Calculated properties

r²SCAN run on Ba3CaSn2O9 in #164 finished: energy of formation = -2.40 eV per atom
SG4 run on Nb3Zn in Pm-3m finished: energy of formation = 0.03 eV per atom